[OFR2] K2NiO2 (space group I4/mmm, tetragonal): largest atomic spin magnetic moment = 1.232 Bohr magnetons
[r2SCAN] NaFeO6Br (space group P312, trigonal), in the NaFeO6I lattice: largest atomic spin magnetic moment = 1.843 Bohr magnetons